We ran AM05 on Fe₂Co in Fmmm (remark: another spin order may be lower) and found that its total spin moment is 6.69 μB per formula unit.
We ran PBEsol+SOC on GdScGe in I4/mmm and found that its total spin moment is 7.77 μB per formula unit.
When InFe₃Ga₂O₉ in Cmcm is calculated with PBE+U, the total spin moment is 0.00 μB per formula unit.
We ran PBE+U on Ba₃EuF₈ in P4mm (remark: another spin order may be lower) and found that its total spin moment is 7.00 μB per formula unit.